With the RPA on the spins' coupling (on r2SCAN+U's orbitals), we obtain for Fe2(C2O4)(HPO4)2·2H2O in P-1, triclinic a RPA energy gain of ferromagnetic over antiparallel alignment of -8 meV per magnetic atom.
With the RPA on the spins' coupling (on r2SCAN+U's orbitals), we obtain for Bi3FeO6 in Cmc21 (remark: too small to rank the orders) a RPA energy gain of ferromagnetic over antiparallel alignment of -4 meV per magnetic atom.
With the RPA on the spins' coupling (on r2SCAN+U's orbitals), we obtain for MnSb2O6 in P-31m (remark: too small to rank the orders) a RPA energy gain of ferromagnetic over antiparallel alignment of -2 meV per magnetic atom.